Calculated properties

We ran MS-PBEl on Mn₄Co₂GaSi in P-4m2 (under biaxial strain of +1.2% in the (001) plane) (remark: doubtful) and found that its density of states N(E) averaged over approximately E_F ± 0.2 eV is 0.336 states/eV per atom, its spin polarisation in the vicinity of the Fermi level is 99.98 % and its maximum local spin moment is 2.933 μB. We ran HSEsol on Nb3Ni2 in P63/mmc (+3.38% shear strain between [11-20] and [0001]) and found that its density of states N(E) averaged over approximately E_F ± 0.2 eV is 0.825 states/eV per atom. We ran rev-vdW-DF2 on Lu₂RuNi₃ in R-3m (under biaxial strain of -2.4% in the (10-10) plane) and found that its density of states N(E) averaged over approximately E_F ± 0.2 eV is 0.925 states/eV per atom. When Ni₂Cu₃ in Immm ((100) plane strained biaxially by +2%, remaining dimensions unchanged) is calculated with HISS (remark: doubtful: the cells may be in different spin or electronic states, so their differences needn't come from the stated change), the density of states N(E) averaged over approximately E_F ± 0.2 eV is 0.241 states/eV per atom, the spin polarisation in the vicinity of the Fermi level is -13.98 %, the maximum local spin moment is 0.986 μB and the strain energy is 44.39 meV per atom. When a (010)-oriented VNiGe surface in P2₁/m (slab thickness = 8.1 Å) is calculated with HSEsol+SOC, the density of states N(E) averaged over approximately E_F ± 0.2 eV is 0.517 states/eV per atom. We ran r2SCAN+rVV10 on TaZnGe₂ in P4/mmm and found that its density of states N(E) averaged over approximately E_F ± 0.2 eV is 0.417 states/eV per atom and its average Fermi velocity is 8.200 10⁵ m/s. When NbMo2Si6 in C222 is calculated with r2SCAN, the density of states N(E) averaged over approximately E_F ± 0.2 eV is 0.265 states/eV per atom. When Li₂CaZrAs₄ in P4mm (under biaxial strain of +1.5% in the (110) plane) is calculated with optB88-vdW, the density of states N(E) averaged over approximately E_F ± 0.2 eV is 0.342 states/eV per atom, the strain energy is 3.069 meV per atom and the average of the two in-plane principal stresses (tension taken as positive) is 1.663 GPa. We ran HSEsol on InB₃Sb₂As₂ in R3m and found that its density of states N(E) averaged over approximately E_F ± 0.2 eV is 0.054 states/eV per atom. When Cr₄N in Cmmm (at a pressure of 5 GPa) is calculated with HSE06, the density of states N(E) averaged over approximately E_F ± 0.2 eV is 0.749 states/eV per atom. When vanadium monoxide (VO) in P4/nmm is calculated with PBEsol+U, the density of states N(E) averaged over approximately E_F ± 0.2 eV is 0.655 states/eV per atom and the average Fermi velocity is 3.900 10⁵ m/s. We ran SCAN on CdY₂Ag in Fm-3m and found that its density of states N(E) averaged over approximately E_F ± 0.2 eV is 0.689 states/eV per atom and its average Fermi velocity is 4.822 10⁵ m/s. When TiTaO₄ in I-4m2 is calculated with PBEsol, the density of states N(E) averaged over approximately E_F ± 0.2 eV is 0.659 states/eV per atom, the spin polarisation in the vicinity of the Fermi level is 79.03 % and the maximum local spin moment is 0.572 μB. When the (11-20) surface of TaSnSe2 in P-6m2 (10.2 Å film) is calculated with PBEsol (remark: doubtful), the density of states N(E) averaged over approximately E_F ± 0.2 eV is 0.428 states/eV per atom. We ran r2SCAN on V₅WRu₄ in P4/mmm and found that its density of states N(E) averaged over approximately E_F ± 0.2 eV is 1.166 states/eV per atom, its VRH shear modulus G is 107.4 GPa, its VRH Young's modulus is 284.4 GPa, its C11 is 417.6 GPa, its C12 is 194.5 GPa and its C13 is 195.5 GPa. We ran HSE06 on InGaNAs in Pm and found that its density of states N(E) averaged over approximately E_F ± 0.2 eV is 0.122 states/eV per atom.